Simulation summary

At the r2SCAN level, trigonal SrCaRu2O8 [P-3m1] shows a modulus of elasticity in shear of 11.4 GPa, a Young's modulus of 32.0 GPa, a Poisson coefficient of 0.40, a crystal density of 3.59 g/cm³, a B of 55.1 GPa and a universal anisotropic index of 2.2.